Simulation summary

According to r2SCAN, NiRhIr4 (P4/mmm) has a stiffness matrix element C11 of 621 GPa, a stiffness matrix element C12 of 168 GPa, a stiffness matrix element C13 of 233 GPa, a stiffness matrix element C33 of 481 GPa, a stiffness matrix element C44 of 232 GPa and a stiffness matrix element C66 of 171 GPa.
According to r2SCAN, sillenite-type Bi12GaO20 has an ε2 at 3 eV excluding the intraband (Drude) term of 0.14 and an ε2 at 5 eV excluding the intraband (Drude) term of 7.5.
According to BEEF-vdW, 1T-SiTe2 (P-3m1) (+1.5% [11-20] uniaxial strain) has an electronic DOS in a window of about ±0.2 eV centered on the Fermi energy of 0.460 states/eV per atom, a mean Fermi speed of 5.042 10⁵ m/s, a strain-induced change in total energy of 0.682 meV atom⁻¹ and a σ (uniaxial, tension positive) of 0.499 GPa.
At the r2SCAN level, WFePt6 (C2/m) shows a resistivity–mean free path product along the worst axis of 15.4 ×10⁻¹⁶ Ω m² and a spin polarization of the current of 4 %.
According to r2SCAN, Fe3Co4Ge2 (P-3m1) has a F_vib(50 K) of 39 meV atom⁻¹, a F_vib(100 K) of 37 meV atom⁻¹, a F_vib(200 K) of 24 meV atom⁻¹, a F_vib(298 K) of 1 meV atom⁻¹, a F_vib(600 K) of -112 meV atom⁻¹ and a F_vib(1000 K) of -320 meV atom⁻¹.
According to r2SCAN, SrPt6P2 (Pa-3) has a stiffness matrix element C11 of 253 GPa, a stiffness matrix element C12 of 149 GPa and a stiffness matrix element C44 of 53.0 GPa.
At the r2SCAN+rVV10 level, CsRbSe2(11-20) surface (P-62m) (remark: about 0.9 eV more on a face of like energy) shows a surface semi-local DFT ionization potential (IP) of 2.92 eV and an E_vac − E_CBM (semilocal DFT) of 1.59 eV.
At the r2SCAN level, Ca2RuSi2 (C2/m) shows a stiffness matrix element C46 of 1.0 GPa.
At the r2SCAN level, GaCrS3 (Pnma) (at 300 K) shows a median phonon mean free path for heat conduction of 120 nm, a median phonon group velocity (heat-carrying modes) of 2.5 km s⁻¹ and a median lifetime of the phonons responsible for heat conduction of 45 ps.
According to WC, CaZn4Se4Te (Imm2) has a hole effective mass (harmonic mean over directions) of 0.671 mₑ.
At the rigid-ion Morse (force field) level, BaSrZr2O6 (Amm2) (+1% isotropic strain within the (100) plane) (remark: doubtful) shows a strain-induced change in total energy of 3.799 meV atom⁻¹ and a mean biaxial stress (tension positive) of 4.060 GPa.
At the r2SCAN level, Zr4RhGa (I422) shows a ratio of absorption cross-section to particle volume for a small sphere suspended in water at wavelengths of 400 to 700 nm of 15 μm²/μm³ and a ratio of absorption cross-section to particle volume for a small sphere suspended in water at wavelengths of 700 to 1350 nm of 4.1 μm²/μm³.
At the r2SCAN level, BaRuIrO6 (P312) shows a mn* parallel to the (001) plane of 1.5 mₑ and an electron m* (∥ c) of 30 mₑ.
At the HSE06 level, a native Hf interstitial in HfO2 (P42/nmc) (remark: further charges may be stable) shows a trap level Et − Ev (0/+) of 4.79 eV and a trap depth Ec − Et (0/+) of 1.58 eV.
According to HSEsol, SrTa2Si4O14 (Amm2) has a calculated minimum direct band gap of 5.42 eV, a density of 4.43 g/cm3 and a signed distance to the hull of all other phases (positive above) of 29 meV atom⁻¹.
At the r2SCAN with spin–orbit coupling level, electrons in BaAl(BO3)F2 (P63/m) shows a Seebeck coefficient S at room temperature and doping concentration 1e+18 cm⁻³ of -394 uV/K, a Seebeck coefficient S at room temperature and doping concentration 1e+19 cm⁻³ of -203 uV/K, a Seebeck coefficient S at room temperature and doping concentration 1e+20 cm⁻³ of -61 uV/K and a Seebeck coefficient S at room temperature and doping concentration 1e+21 cm⁻³ of -50 uV/K.
According to r2SCAN, Sc6Ni2N (P21/c) has a V/N of 18.0 A^3/atom.
According to vdW-DF2, YOBr (P4/nmm) (on the lattice of SbOBr) has a CBM effective mass of 0.55 mₑ.
At the r2SCAN level, RbAu(SeO4)2 (P-1) shows an energy above the convex hull of 13 meV atom⁻¹, an atomization energy per atom of 3.44 eV per atom, a density of 4.86 g/cm3 and a formation energy with SOC of -0.783 eV per atom.
According to r2SCAN, a neutral Au monovacancy in L10 CuAu (P4/mmm) (Au-rich limit) has a defect formation energy without geometry optimisation of 1.27 eV.
At the r2SCAN level, Co2Rh5Pt2 (C2/m) shows a magnitude of the Co spin magnetic moment with spin-orbit coupling of 2.26 μB, a magnitude of the Pt spin magnetic moment with spin-orbit coupling of 0.28 μB and a net spin magnetic moment including spin–orbit interaction of 7.57 μB per formula unit.
At the r2SCAN level, ThAu2Si2(001) surface (I4/mmm) (top layer half a plane of Au, then Si) shows a work function φ of 4.05 eV.
At the r2SCAN+rVV10 level, melt-quenched amorphous 78ZrO2·22Al2O3 (remark: a learned potential made the glass) shows a density of 4.871 g/cm3, a Young's modulus of elasticity of 140.249 GPa, an average number of nearest neighbors per cation of 5.882, an average bond distance of 2.040 Å and a formation energy E_f of -3.518 eV per atom.
According to r2SCAN, Mg5In4 (I4/mmm) has a stiffness matrix element C11 of 56.8 GPa, a stiffness matrix element C12 of 48.4 GPa, a stiffness matrix element C13 of 32.7 GPa, a stiffness matrix element C33 of 68.7 GPa, a stiffness matrix element C44 of 12.9 GPa and a stiffness matrix element C66 of 15.9 GPa.
At the LDA level, MgGa2GeN4 (Pmm2) shows an isotropic aggregate VS of 4.187 km s⁻¹ and an elastic-constant Debye temperature TD of 618.2 K.
According to r2SCAN, Sr2InReN4 (P-1) has an electron eff. mass (2° off the (100) normal) of 0.76 mₑ, an effective electron mass along a direction 7° from [010] of 1.9 mₑ and a conduction-band effective mass at 9° from the normal to the (001) plane of 10 mₑ.
According to r2SCAN, Ta3AlB4 (Pmmm) has a ratio of absorption cross-section to particle volume for a small sphere suspended in water at wavelengths of 400 to 700 nm of 9.9 μm²/μm³ and a ratio of absorption cross-section to particle volume for a small sphere suspended in water at wavelengths of 700 to 1350 nm of 6.0 μm²/μm³.
According to SG4, Co4PtAl5 (P4/mmm) (+0.8% isotropic strain within the (001) plane) has an electronic DOS in a window of about ±0.2 eV centered on the Fermi energy of 0.410 states/eV per atom, a strain-induced change in total energy of 1.271 meV atom⁻¹ and a mean biaxial stress (tension positive) of 2.122 GPa.
According to r2SCAN+rVV10, C14H10Cl2O2 (P-1) has an avg. Bader vol. (C) of 9.8 Å^3, an avg. Bader vol. (H) of 5.4 Å^3, an avg. Bader vol. (O) of 14.9 Å^3 and an avg. Bader vol. (Cl) of 30.4 Å^3.
According to r2SCAN, Ti2Rh3Ir3 (Pmmm) has a bulk modulus of 285 GPa.
At the r2SCAN level, MgAg6Zn5 (Cmmm) shows an avg. Bader vol. (Mg) of 5.8 Å^3, an avg. Bader vol. (Ag) of 19.3 Å^3 and an avg. Bader vol. (Zn) of 13.7 Å^3.
At the PET-OMat-S (machine-learned potential) level, Cr6AgSe8 (R-3) shows a bulk modulus of 64 GPa.